{"formula": "rhodium iridium boride (RhIrB)", "sg": "P2_1/m", "xc": "r2SCAN meta-GGA", "modulus of rigidity (G) [GPa]": 102, "Young's modulus (Y) [GPa]": 271, "transverse contraction ratio": 0.33, "ρ [g/cm³]": 14.4, "K [GPa]": 251, "A_U": 1.4}